[PBEsol] Mg2CdBN3 (P63/mmc): cell volume V = 191.1 Å³, number of atoms in the cell = 14
[LDA] Bi₂Hg (P6/mmm, No. 191): conventional cell volume (Z = 1) = 84.10 Å³